ScNb4Mn5 (P4/mmm) by r²SCAN + spin-orbit coupling → orbital moments (spins along a, Sc) 0.004 μB